DFT results

r²SCAN+U gives AlV3O9 in C2/c a cell volume V (52 atoms) of 756.1 Å³.
r2SCAN meta-GGA gives Th2Zn in I4/mcm, No. 140 a cell volume V of 322.9 Å³, a number of formula units Z of 4 and a volume per atom of 26.91 Å³.
r²SCAN+rVV10 predicts that LiAg2SbS3 in Cc, No. 9 has a cell volume V of 589.1 Å³, a number of atoms in the cell of 28 and a volume per atom of 21.04 Å³.
r²SCAN+D3(BJ)-ATM gives CS14 in R-3m a cell volume V (hexagonal axes, Z = 3) of 1162 Å³.
PBE0 predicts that Th3O4F4 in Cmmm has a cell volume V (Z = 2) of 413.6 Å³.
AM05 predicts that HgSbSe2 in P3m1, No. 156 has a cell volume V of 128.6 Å³, a number of atoms in the cell of 4 and a volume per atom of 32.16 Å³.
r2SCAN meta-GGA gives Ga7BIn4P8As4 in Fmm2, No. 42 a cell volume V (Z = 4) of 2104 Å³.
MACE-MPA-0 (machine-learned potential) predicts that MnFePdNi3Pt2 in Amm2, No. 38 has a cell volume V (16 atoms) of 212.8 Å³ and a volume per atom of 13.30 Å³.
SG4 gives Ti2CrSi2 in P4/mbm a cell volume V (Z = 2) of 138.0 Å³.
r2SCAN meta-GGA predicts that YNi4Ge in Cccm has a cell volume V of 329.5 Å³, a number of atoms in the cell of 24 and a volume per atom of 13.73 Å³.
PET-MAD-S 1.6 (machine-learned potential) predicts that Pb3Ge2S3Se2 in R3m, No. 160 has a cell volume V (hexagonal axes, Z = 3) of 758.7 Å³ and a volume per atom of 25.29 Å³.
r²SCAN+rVV10 predicts that MnFe2Pb3 in Cmmm, No. 65 has a cell volume V (12 atoms) of 250.2 Å³ and a volume per atom of 20.85 Å³.
DFT (PBEsol) gives ZrSi2C3 in P3m1, No. 156 a cell volume V (12 atoms) of 145.9 Å³ and a volume per atom of 12.16 Å³.
r2SCAN meta-GGA gives LaPrAl2O6 in Pmma a cell volume V of 216.6 Å³ and a number of formula units Z of 2.
r²SCAN+rVV10 gives Tb2Au2In in P4/mbm a cell volume V (Z = 2) of 230.5 Å³.
r2SCAN meta-GGA gives YMgPS in P3m1, No. 156 a cell volume V (4 atoms) of 93.64 Å³ and a volume per atom of 23.41 Å³.
DFT (PBEsol) predicts that hexagonal germania has a cell volume V (9 atoms) of 122.6 Å³.
rev-vdW-DF2 gives Ta3InC in Pm-3m, No. 221 a cell volume V of 81.24 Å³ and a number of formula units Z of 1.
r²SCAN+rVV10 gives Pt4ZrSTe9 in Cm, No. 8 a cell volume V of 773.4 Å³ and a number of atoms in the cell of 30.
RPBE predicts that Be3ZnSSe3 in R3m, No. 160 has a cell volume V (hexagonal axes) of 442.3 Å³, a number of atoms in the cell of 24 and a volume per atom of 18.43 Å³.
r2SCAN meta-GGA predicts that Ta4AgPd5 in Cmmm, No. 65 has a cell volume V of 321.9 Å³, a number of formula units Z of 2 and a volume per atom of 16.10 Å³.
DFT-LDA predicts that trizinc diantimonide in Pn-3m, No. 224 has a cell volume V (10 atoms) of 232.3 Å³.
r2SCAN meta-GGA gives CuBeGe3As5 in P1, No. 1 a cell volume V of 210.4 Å³ and a number of formula units Z of 1.
HSE06 hybrid DFT predicts that GePb9 in R3m has a cell volume V (hexagonal axes) of 1194 Å³, a number of atoms in the cell of 30 and a volume per atom of 39.78 Å³.
r2SCAN meta-GGA gives NaLa2TlS4 in P2/m a cell volume V (Z = 1) of 222.7 Å³ and a volume per atom of 27.84 Å³.
SevenNet-l3i5 (machine-learned potential) gives SrAg2Zn in R3m, No. 160 a cell volume V (hexagonal axes, 12 atoms) of 297.2 Å³.
r2SCAN meta-GGA gives AgSbI2F6 in P2/m, No. 10 a cell volume V of 228.9 Å³ and a number of atoms in the cell of 10.
r2SCAN meta-GGA gives Li3La3Sb4 in I-43d a cell volume V (40 atoms) of 1020 Å³ and a volume per atom of 25.51 Å³.
GFN1-xTB (tight binding) gives rock-salt PbSe in Fm-3m a cell volume V (Z = 4) of 208.3 Å³.
SevenNet-l3i5 (machine-learned potential) predicts that bixbyite aluminum oxide has a cell volume V of 723.8 Å³ and a number of atoms in the cell of 80.
SevenNet-l3i5 (machine-learned potential) predicts that Ni5ZnAl2 in Cmmm has a cell volume V (16 atoms) of 186.5 Å³ and a volume per atom of 11.66 Å³.
r²SCAN+rVV10 gives RaMn2As2 in I4/mmm, No. 139 a cell volume V (10 atoms) of 238.8 Å³ and a volume per atom of 23.88 Å³.